{"formula": "tetragonal Mg-In-Bi compound Mg2In8Bi", "sg": "P4/mmm", "xc": "r2SCAN", "Mg-site Vzz [×10²¹ V/m²]": 0.08, "Mg-site field-gradient asymmetry parameter": 0.00, "absolute value of the nuclear quadrupole coupling constant of magnesium [MHz]": 0.408, "position of the highest-frequency peak in the magnesium NQR spectrum [MHz]": 0.122, "Bi-site Vzz [×10²¹ V/m²]": 26.6, "Bi-site field-gradient asymmetry parameter": 0.00}
{"formula": "tetragonal Ba-Ag-In-Ga compound Ba2Ag4InGa3", "sg": "P-4m2", "xc": "r2SCAN", "Ba-site Vzz [×10²¹ V/m²]": 0.93, "Ba-site field-gradient asymmetry parameter": 0.63, "absolute value of the nuclear quadrupole coupling constant of barium [MHz]": 5.29, "position of the highest-frequency peak in the barium NQR spectrum [MHz]": 2.81, "In-site Vzz [×10²¹ V/m²]": -7.53, "In-site field-gradient asymmetry parameter": 0.00}
{"formula": "C16H13NO4S", "sg": "P-1", "xc": "r2SCAN+rVV10", "N-site Vzz [×10²¹ V/m²]": -9.23, "N-site field-gradient asymmetry parameter": 0.38, "absolute value of the nuclear quadrupole coupling constant of nitrogen [MHz]": 4.56, "position of the highest-frequency peak in the nitrogen NQR spectrum [MHz]": 3.85, "S-site Vzz [×10²¹ V/m²]": 5.04, "S-site field-gradient asymmetry parameter": 0.39}
{"formula": "trigonal KTlSnBr6 (potassium thallium tin bromide)", "sg": "P-31c", "xc": "r2SCAN+rVV10", "Sn-site Vzz [×10²¹ V/m²]": 0.044, "Sn-site field-gradient asymmetry parameter": 0.00, "Br-site Vzz [×10²¹ V/m²]": 39.2, "Br-site field-gradient asymmetry parameter": 0.18, "absolute value of the nuclear quadrupole coupling constant of bromine [MHz]": 293, "position of the highest-frequency peak in the bromine NQR spectrum [MHz]": 147}
{"formula": "tetragonal SrYF5 (strontium yttrium fluoride)", "sg": "P4/mmm", "xc": "r2SCAN", "Sr-site Vzz [×10²¹ V/m²]": 1.52, "Sr-site field-gradient asymmetry parameter": 0.00, "absolute value of the nuclear quadrupole coupling constant of strontium [MHz]": 11.2, "position of the highest-frequency peak in the strontium NQR spectrum [MHz]": 1.87, "Y-site Vzz [×10²¹ V/m²]": 1.74, "Y-site field-gradient asymmetry parameter": 0.00}
{"formula": "orthorhombic Y-Zn-Sn compound Y2Zn3Sn", "sg": "Fmmm", "xc": "r2SCAN", "Sn-site Vzz [×10²¹ V/m²]": 2.14, "Sn-site field-gradient asymmetry parameter": 0.23}
{"formula": "tetragonal F1 S2 Sc1 Sr1", "sg": "P4/mmm", "xc": "r2SCAN", "Sr-site Vzz [×10²¹ V/m²]": -0.71, "Sr-site field-gradient asymmetry parameter": 0.00, "absolute value of the nuclear quadrupole coupling constant of strontium [MHz]": 5.25, "position of the highest-frequency peak in the strontium NQR spectrum [MHz]": 0.875, "Sc-site Vzz [×10²¹ V/m²]": -1.74, "Sc-site field-gradient asymmetry parameter": 0.00}
{"formula": "rhombohedral Y3C2 (yttrium carbide)", "sg": "R-3c", "xc": "r2SCAN", "Y-site Vzz [×10²¹ V/m²]": 14.6, "Y-site field-gradient asymmetry parameter": 0.59, "C-site Vzz [×10²¹ V/m²]": 0.16, "C-site field-gradient asymmetry parameter": 0.00}
{"formula": "SrCaZnSbP", "sg": "Cmc21", "xc": "r2SCAN+rVV10", "Sb-site Vzz [×10²¹ V/m²]": -9.19, "Sb-site field-gradient asymmetry parameter": 0.14, "absolute value of the nuclear quadrupole coupling constant of antimony [MHz]": 121, "position of the highest-frequency peak in the antimony NQR spectrum [MHz]": 36.1, "P-site Vzz [×10²¹ V/m²]": 4.05, "P-site field-gradient asymmetry parameter": 0.53}
{"formula": "monoclinic Al1 Li1 P2 S6", "sg": "C2/c", "xc": "r2SCAN+rVV10", "Li-site Vzz [×10²¹ V/m²]": -0.029, "Li-site field-gradient asymmetry parameter": 0.11, "absolute value of the nuclear quadrupole coupling constant of lithium [MHz]": 0.028, "position of the highest-frequency peak in the lithium NQR spectrum [MHz]": 0.014, "Al-site Vzz [×10²¹ V/m²]": 0.162, "Al-site field-gradient asymmetry parameter": 0.54}
{"formula": "triclinic C25H32F6NO2PRu", "sg": "P1", "xc": "r2SCAN+rVV10", "N-site Vzz [×10²¹ V/m²]": -7.16, "N-site field-gradient asymmetry parameter": 0.22, "absolute value of the nuclear quadrupole coupling constant of nitrogen [MHz]": 3.54, "position of the highest-frequency peak in the nitrogen NQR spectrum [MHz]": 2.85, "Ru-site Vzz [×10²¹ V/m²]": 5.77, "Ru-site field-gradient asymmetry parameter": 0.55}
{"formula": "monoclinic C6H6CdCl2N4", "sg": "P2_1/c", "xc": "r2SCAN+rVV10", "Cd-site Vzz [×10²¹ V/m²]": 7.20, "Cd-site field-gradient asymmetry parameter": 0.77}
{"formula": "tetragonal Ba2Sr2Bi2Se (barium strontium bismuth selenide)", "sg": "I4/mmm", "xc": "r2SCAN+rVV10", "Ba-site Vzz [×10²¹ V/m²]": -11.0, "Ba-site field-gradient asymmetry parameter": 0.00, "absolute value of the nuclear quadrupole coupling constant of barium [MHz]": 63.0, "position of the highest-frequency peak in the barium NQR spectrum [MHz]": 31.5, "Sr-site Vzz [×10²¹ V/m²]": -11.0, "Sr-site field-gradient asymmetry parameter": 0.20}
{"formula": "orthorhombic N2 O1 Ti1 Zn2", "sg": "Cmc2_1", "xc": "r2SCAN", "Zn-site Vzz [×10²¹ V/m²]": 10.7, "Zn-site field-gradient asymmetry parameter": 0.06, "absolute value of the nuclear quadrupole coupling constant of zinc [MHz]": 31.5, "position of the highest-frequency peak in the zinc NQR spectrum [MHz]": 9.45, "Ti-site Vzz [×10²¹ V/m²]": -3.56, "Ti-site field-gradient asymmetry parameter": 0.62}
{"formula": "rhombohedral Pb2NiPdO6 (lead nickel palladium oxide)", "sg": "R3", "xc": "r2SCAN+U", "Ni-site Vzz [×10²¹ V/m²]": 0.39, "Ni-site field-gradient asymmetry parameter": 0.12, "absolute value of the nuclear quadrupole coupling constant of nickel [MHz]": 1.53, "position of the highest-frequency peak in the nickel NQR spectrum [MHz]": 0.769}
{"formula": "orthorhombic RaBeH4 (radium beryllium hydride)", "sg": "Ama2", "xc": "r2SCAN", "Ra-site Vzz [×10²¹ V/m²]": -25.5, "Ra-site field-gradient asymmetry parameter": 0.23, "Be-site Vzz [×10²¹ V/m²]": 0.114, "Be-site field-gradient asymmetry parameter": 0.09, "absolute value of the nuclear quadrupole coupling constant of beryllium [MHz]": 0.146, "position of the highest-frequency peak in the beryllium NQR spectrum [MHz]": 0.073}
{"formula": "monoclinic LiCuRuF6 (lithium copper ruthenium fluoride)", "sg": "Pc", "xc": "r2SCAN", "Li-site Vzz [×10²¹ V/m²]": 0.073, "Li-site field-gradient asymmetry parameter": 0.71, "absolute value of the nuclear quadrupole coupling constant of lithium [MHz]": 0.070, "position of the highest-frequency peak in the lithium NQR spectrum [MHz]": 0.038, "Cu-site Vzz [×10²¹ V/m²]": -19.0, "Cu-site field-gradient asymmetry parameter": 0.07}
{"formula": "K2AgAsI6", "sg": "R3", "xc": "r2SCAN+rVV10", "Ag-site Vzz [×10²¹ V/m²]": 13.9, "Ag-site field-gradient asymmetry parameter": 0.00, "As-site Vzz [×10²¹ V/m²]": -1.37, "As-site field-gradient asymmetry parameter": 0.00, "absolute value of the nuclear quadrupole coupling constant of arsenic [MHz]": 10.3, "position of the highest-frequency peak in the arsenic NQR spectrum [MHz]": 5.17}
{"formula": "triclinic Ba1 Ce1 O6 Sr1 Zr1", "sg": "P-1", "xc": "r2SCAN", "Ba-site Vzz [×10²¹ V/m²]": -4.72, "Ba-site field-gradient asymmetry parameter": 0.72, "absolute value of the nuclear quadrupole coupling constant of barium [MHz]": 27.0, "position of the highest-frequency peak in the barium NQR spectrum [MHz]": 14.6, "Sr-site Vzz [×10²¹ V/m²]": -6.79, "Sr-site field-gradient asymmetry parameter": 0.26}
{"formula": "monoclinic CsRbBe2As2 (cesium rubidium beryllium arsenide)", "sg": "Cm", "xc": "r2SCAN+rVV10", "Cs-site Vzz [×10²¹ V/m²]": 6.32, "Cs-site field-gradient asymmetry parameter": 0.12, "absolute value of the nuclear quadrupole coupling constant of cesium [MHz]": 0.524, "position of the highest-frequency peak in the cesium NQR spectrum [MHz]": 0.112, "Rb-site Vzz [×10²¹ V/m²]": 2.80, "Rb-site field-gradient asymmetry parameter": 0.17}
{"formula": "monoclinic Ba-Ca-Mg compound Ba2CaMg2", "sg": "P2_1/m", "xc": "r2SCAN", "Ca-site Vzz [×10²¹ V/m²]": 1.88, "Ca-site field-gradient asymmetry parameter": 0.15, "absolute value of the nuclear quadrupole coupling constant of calcium [MHz]": 1.85, "position of the highest-frequency peak in the calcium NQR spectrum [MHz]": 0.396}
{"formula": "monoclinic Pd-Zn compound Pd5Zn2", "sg": "C2/c", "xc": "r2SCAN", "Zn-site Vzz [×10²¹ V/m²]": 0.86, "Zn-site field-gradient asymmetry parameter": 0.92, "absolute value of the nuclear quadrupole coupling constant of zinc [MHz]": 2.53, "position of the highest-frequency peak in the zinc NQR spectrum [MHz]": 0.677}
{"formula": "tetragonal Co-Rh-Al compound CoRh2Al4", "sg": "P4/mmm", "xc": "r2SCAN", "Al-site Vzz [×10²¹ V/m²]": 1.41, "Al-site field-gradient asymmetry parameter": 0.71, "absolute value of the nuclear quadrupole coupling constant of aluminum [MHz]": 5.01, "position of the highest-frequency peak in the aluminum NQR spectrum [MHz]": 1.39}
{"formula": "trigonal Ba1 Li2 Mg1 O8 P2", "sg": "P-3", "xc": "r2SCAN", "Li-site Vzz [×10²¹ V/m²]": 0.083, "Li-site field-gradient asymmetry parameter": 0.00, "absolute value of the nuclear quadrupole coupling constant of lithium [MHz]": 0.081, "position of the highest-frequency peak in the lithium NQR spectrum [MHz]": 0.040, "Ba-site Vzz [×10²¹ V/m²]": -3.07, "Ba-site field-gradient asymmetry parameter": 0.00}
{"formula": "tetragonal Mg-Ni-Al compound MgNi4Al8", "sg": "I4/mmm", "xc": "r2SCAN", "Mg-site Vzz [×10²¹ V/m²]": 0.19, "Mg-site field-gradient asymmetry parameter": 0.00, "absolute value of the nuclear quadrupole coupling constant of magnesium [MHz]": 0.925, "position of the highest-frequency peak in the magnesium NQR spectrum [MHz]": 0.278, "Ni-site Vzz [×10²¹ V/m²]": -3.12, "Ni-site field-gradient asymmetry parameter": 0.14}
{"formula": "trigonal Ba1 Cu2 Ge1 S4", "sg": "P3_121", "xc": "r2SCAN", "Ba-site Vzz [×10²¹ V/m²]": 7.34, "Ba-site field-gradient asymmetry parameter": 0.47, "absolute value of the nuclear quadrupole coupling constant of barium [MHz]": 41.9, "position of the highest-frequency peak in the barium NQR spectrum [MHz]": 21.7, "Cu-site Vzz [×10²¹ V/m²]": -1.93, "Cu-site field-gradient asymmetry parameter": 0.45}
{"formula": "Mg16Al12S", "sg": "R3m", "xc": "r2SCAN", "S-site Vzz [×10²¹ V/m²]": -1.55, "S-site field-gradient asymmetry parameter": 0.00, "absolute value of the nuclear quadrupole coupling constant of sulfur [MHz]": 2.60, "position of the highest-frequency peak in the sulfur NQR spectrum [MHz]": 1.30}
{"formula": "monoclinic NaCa2OsO6 (sodium calcium osmium oxide)", "sg": "P2_1/c", "xc": "r2SCAN", "Na-site Vzz [×10²¹ V/m²]": 0.89, "Na-site field-gradient asymmetry parameter": 0.65, "absolute value of the nuclear quadrupole coupling constant of sodium [MHz]": 2.24, "position of the highest-frequency peak in the sodium NQR spectrum [MHz]": 1.20, "Ca-site Vzz [×10²¹ V/m²]": -2.62, "Ca-site field-gradient asymmetry parameter": 0.92}
{"formula": "EuOs4B4", "sg": "P42/n", "xc": "r2SCAN", "Eu-site Vzz [×10²¹ V/m²]": 12.9, "Eu-site field-gradient asymmetry parameter": 0.00, "absolute value of the nuclear quadrupole coupling constant of europium [MHz]": 282, "position of the highest-frequency peak in the europium NQR spectrum [MHz]": 84.6, "B-site Vzz [×10²¹ V/m²]": 1.49}
{"formula": "monoclinic MgZn3W4O16 (magnesium zinc tungsten oxide)", "sg": "P2", "xc": "r2SCAN", "Mg-site Vzz [×10²¹ V/m²]": 0.47, "Mg-site field-gradient asymmetry parameter": 0.53, "absolute value of the nuclear quadrupole coupling constant of magnesium [MHz]": 2.28, "position of the highest-frequency peak in the magnesium NQR spectrum [MHz]": 0.651}
{"formula": "monoclinic Fe-Co-Pt compound Fe3CoPt6", "sg": "P2_1/m", "xc": "r2SCAN", "Co-site Vzz [×10²¹ V/m²]": -1.16, "absolute value of the nuclear quadrupole coupling constant of cobalt [MHz]": 11.8, "position of the highest-frequency peak in the cobalt NQR spectrum [MHz]": 2.53}
{"formula": "YZrCo4", "sg": "F-43m", "xc": "r2SCAN", "Y-site Vzz [×10²¹ V/m²]": 0.00, "Zr-site Vzz [×10²¹ V/m²]": 0.00, "Co-site Vzz [×10²¹ V/m²]": -4.46, "Co-site field-gradient asymmetry parameter": 0.00, "absolute value of the nuclear quadrupole coupling constant of cobalt [MHz]": 45.3, "position of the highest-frequency peak in the cobalt NQR spectrum [MHz]": 9.70}